First-principles data

wurtzite InP, V(P) defect
functional: r2SCAN+rVV10 with HSE06 band edges
remark: further charges may be stable
zero-phonon transition energy for hole capture by the q = -1 defect: 0.87 eV
reorganization energy for hole capture by the q = -1 defect: 0.32 eV
mean energy of the phonons coupled to hole capture by a centre of charge -1: 16 meV
Huang–Rhys factor S (lower bound, hole capture, q = -1): 20.0
classical barrier height Eb for nonradiative h⁺ capture at q = -1: 0.23 eV
free-to-bound emission peak (radiative hole capture, initial q = -1): 0.54 eV

RbBe₂P₃O₁₀ (C2/c, #15), N(O) defect, site 8f at 0.05 0.27 0.65
functional: r2SCAN with HSE06 band edges
zero-phonon transition energy for electron capture by the q = 0 defect: 4.97 eV
relaxation energy for electron capture in charge state 0: 1.54 eV
mean phonon energy of the q → q − 1 electron-capture transition with q = 0: 101 meV
free-to-bound emission peak (radiative electron capture, initial q = 0): 3.44 eV
full width at half maximum of the emission band at 300 K for electron capture at charge 0: 0.95 eV

WO3 (P-421m), Ni on W's site
functional: r2SCAN with HSE06 band edges
remark: further charges may be stable; The perfect crystal gains by a distortion that a defect or a carrier set off in another calculation, so it is probably unstable at 0 K, and these numbers are for the undistorted form
zero-phonon transition energy for hole capture by the q = -4 defect: 1.48 eV
reorganization energy for hole capture by the q = -4 defect: 0.40 eV
free-to-bound emission peak (radiative hole capture, initial q = -4): 1.09 eV

Cs2TeI6 (Fm-3m), Tb on Te's site
functional: r2SCAN+rVV10 with HSE06 band edges
remark: further charges may be stable
zero-phonon transition energy for electron capture by the q = 0 defect: 1.03 eV
relaxation energy for electron capture in charge state 0: 0.79 eV
mean phonon energy of the q → q − 1 electron-capture transition with q = 0: 11 meV
lower-bound Huang-Rhys factor for capture of an electron by the defect with charge 0: 73.6
classical activation energy for non-radiative electron capture by a centre of charge 0: 0.02 eV

HgBeS2 (Pna21), S vacancy, site 4a at 0.11 0.16 0.6
functional: r2SCAN with HSE06 band edges
remark: further charges may be stable
zero-phonon transition energy for hole capture by the q = -2 defect: 2.39 eV
reorganization energy for hole capture by the q = -2 defect: 0.63 eV
mean energy of the phonons coupled to hole capture by a centre of charge -2: 27 meV
classical barrier height Eb for nonradiative h⁺ capture at q = -2: 1.22 eV
free-to-bound emission peak (radiative hole capture, initial q = -2): 1.76 eV
300 K emission peak width (FWHM) for capture of a VBM hole by the -2 charge state: 0.45 eV

Al₂SiTe (I4̄2d, #122), Ce(Al) defect
functional: r2SCAN+rVV10 with HSE06 band edges
zero-phonon transition energy for electron capture by the q = +1 defect: 1.02 eV
relaxation energy for electron capture in charge state +1: 0.32 eV
mean phonon energy of the q → q − 1 electron-capture transition with q = +1: 22 meV
lower-bound Huang-Rhys factor for capture of an electron by the defect with charge +1: 14.6
classical activation energy for non-radiative electron capture by a centre of charge +1: 0.40 eV
free-to-bound emission peak (radiative electron capture, initial q = +1): 0.71 eV

C6H4N4O3Zn (P21/c), Cl on O's site, site 4e at 0.29 0.55 0.7
functional: r2SCAN+rVV10 with HSE06 band edges
zero-phonon transition energy for electron capture by the q = 0 defect: 2.45 eV
relaxation energy for electron capture in charge state 0: 1.67 eV
mean phonon energy of the q → q − 1 electron-capture transition with q = 0: 43 meV
classical activation energy for non-radiative electron capture by a centre of charge 0: 0.09 eV
free-to-bound emission peak (radiative electron capture, initial q = 0): 0.79 eV
full width at half maximum of the emission band at 300 K for electron capture at charge 0: 0.76 eV

RuPS (P2₁/c, #14), V(S) defect
functional: r2SCAN with HSE06 band edges
zero-phonon transition energy for hole capture by the q = 0 defect: 0.69 eV
reorganization energy for hole capture by the q = 0 defect: 0.13 eV
mean energy of the phonons coupled to hole capture by a centre of charge 0: 37 meV
Huang–Rhys factor S (lower bound, hole capture, q = 0): 3.6
classical barrier height Eb for nonradiative h⁺ capture at q = 0: 0.59 eV
free-to-bound emission peak (radiative hole capture, initial q = 0): 0.56 eV